Simulation summary

Sr3P14 (space group P21/c), Si on P's site, site 4e at 0.38 0.71 0.73, in the growth that favours it most by r²SCAN with HSE06 band edges (remark: further charges may be stable) => E_form at the VBM (q = +1) 0.75 eV, E_form at the VBM (q = 0) 1.57 eV, E_form at the VBM (q = -1) 2.37 eV
tetragonal TiCuAs2 (space group P4/nmm, no. 129) by r²SCAN => electronic DOS at the Fermi energy 0.47 per eV per atom